At the r2SCAN meta-GGA level, Hf2Mo3Si (hafnium molybdenum silicide) (P6_3/mmc) shows a volume-normalised absorption cross-section of a small spherical particle in water over 400–700 nm of 10 μm²/μm³ and a volume-normalised absorption cross-section of a small spherical particle in water over 700–1350 nm of 3.8 μm²/μm³.

At the DFT (PBEsol) level, ordered Ba0.25Ca0.75S (P4/mmm) shows a calculated minimum direct band gap of 1.973 eV.

According to r2SCAN meta-GGA, the Ti-Zn-Al compound Ti2ZnAl3 (Cmmm) has a shear elastic modulus of 87.3 GPa, a modulus of elasticity of 210 GPa, a Poisson's coefficient ν of 0.20, a ρ of 4.33 g/cc, a B of 117 GPa and a universal anisotropic index of 0.26.

At the r2SCAN+U level, CoMoF6 (cobalt molybdenum fluoride) (R-3) shows an electron DOS effective mass of 4.2 m_e, an effective density of states in the conduction band at 300 K of 2.2e+20 per cm³, a ΔE to next CB (same spin) of 1.85 eV, a separation between Ec↑ and Ec↓ of 1.26 eV, a hole effective mass mh* of 4.5 m_e and a density of states effective mass of holes of 4.8 m_e.

According to r2SCAN + spin-orbit coupling, AgBiCr4O14 (silver bismuth chromium oxide) (I4) has a valence-band spin splitting of 26 meV, an α (VB spin splitting) of 0.09 eV Å and a magnitude of the conduction-band spin splitting of 30 meV.

At the r2SCAN meta-GGA level, Ba3Rh2RuO9 (barium rhodium ruthenium oxide) (R3m) (remark: has imaginary modes; may be too low, without LO-TO splitting) shows a maximum phonon wavenumber of 686 cm-1.

At the r2SCAN meta-GGA level, Al at infinite dilution in Sc-Mn-Sn compound ScMn6Sn6 (P6/mmm) (remark: it replaces Sn) shows an enthalpy of dissolution per solute atom at saturation of 0.31 eV and a volume difference relative to the pure host of -7.5 Å³ per solute atom.

According to r2SCAN meta-GGA, Al2O3 with a crystalline Zr3HfN4 overlayer, with 7 interfacial O atoms per nm² (remark: a learned potential made the glass; this method failed its lab check) has an effective gate work function φm,eff of 4.679 eV.

At the r2SCAN+rVV10 level, amorphous Hf48Si25Zr17Al10 oxide (remark: a learned potential made the glass) shows a phonon heat capacity Cv(100 K) in the harmonic approximation of 0.145 J g⁻¹ K⁻¹, a phonon heat capacity Cv(150 K) in the harmonic approximation of 0.220 J g⁻¹ K⁻¹, a phonon heat capacity Cv(200 K) in the harmonic approximation of 0.281 J g⁻¹ K⁻¹, a phonon heat capacity Cv(250 K) in the harmonic approximation of 0.328 J g⁻¹ K⁻¹, a phonon heat capacity Cv(300 K) in the harmonic approximation of 0.365 J g⁻¹ K⁻¹ and a phonon heat capacity Cv(400 K) in the harmonic approximation of 0.414 J g⁻¹ K⁻¹.

At the r2SCAN + spin-orbit coupling level, electrons in CaIn2F8 (C2/m) shows a S at carrier concentration 1e+18 cm⁻³ and T = 900 K of -568 μV/K, a S at carrier concentration 1e+19 cm⁻³ and T = 900 K of -371 μV/K and a S at carrier concentration 1e+20 cm⁻³ and T = 900 K of -184 μV/K.

At the r2SCAN meta-GGA level, BaNi2P3 (barium nickel phosphide) (Cmcm) shows a ρλ product along the least favorable axis of 100 ×10⁻¹⁶ Ω m².

According to DFT (PBEsol), LaCuSb (I41md) has a formation energy of -0.79 eV atom⁻¹.

At the r2SCAN+rVV10 level, N2H9PO4 (P2_1/c) shows an electric field gradient Vzz at P of 3.07 ×10²¹ V/m² and a quadrupole asymmetry parameter for phosphorus of 0.26.

At the r2SCAN+rVV10 level, CdRb2SiS4 (Fddd) shows a formation energy relative to the convex hull of 81 meV/atom, a cohesive energy per atom of 3.62 eV atom⁻¹ and a ρ of 3.12 g/cc.

According to r2SCAN meta-GGA, LaScV2O8 (lanthanum scandium vanadium oxide) (I-4m2) has a calculated bandgap of 3.11 eV.

According to r2SCAN meta-GGA, ordered Ta2.5Nb0.5Ru2 (C2/m) has a cell volume per atom of 16.1 Å3/atom.